Computed values

* AuInSb2 in No. 10: r²SCAN+rVV10 states at the Fermi level 0.46 per eV per atom
* Mg2Co2Ge in C2/m, Si substituting for Ge, 1 in 6: PET-OMat-S (machine-learned potential) substitution energy -0.48 eV
* MnP-type NiSi in Pnma: r²SCAN mean linear thermal expansion (100 K) 4.2 ppm/K, mean linear thermal expansion (200 K) 8.2 ppm/K, mean linear thermal expansion (300 K) 9.6 ppm/K, mean linear thermal expansion (400 K) 10.2 ppm/K, mean linear thermal expansion (500 K) 10.6 ppm/K, mean linear thermal expansion (700 K) 10.9 ppm/K [observed: NiSi (Pnma): linear thermal expansion coefficient 12 10⁻⁶/K (approximate average for polycrystalline thin film)]
* Ca3MgSe4 in P4/mmm: HSEsol (remark: without LO-TO splitting) highest zone-center phonon frequency 240 cm⁻¹
* TbMoB4 in No. 55: HSE (remark: 4f levels left out) theoretical least direct gap 0.58 eV
* LaAgF4 in P4/mmm, holes: r²SCAN + spin-orbit coupling (remark: The holes are so heavy that they may hop rather than move in bands, which the calculation assumes) Seebeck coefficient at 900 K (doping 1e+18 per cm³) 883 μV/K, Seebeck coefficient at 900 K (doping 1e+19 per cm³) 685 μV/K, Seebeck coefficient at 900 K (doping 1e+20 per cm³) 486 μV/K, Seebeck coefficient at 900 K (doping 1e+21 per cm³) 287 μV/K
* Rh2Si in No. 62: r²SCAN absorption of a small sphere in water (400 to 700 nm) 15 μm²/μm³, absorption of a small sphere in water (700 to 1350 nm) 4.1 μm²/μm³
* SrSbO2Cl in No. 63: r²SCAN formation energy -2.32 eV per atom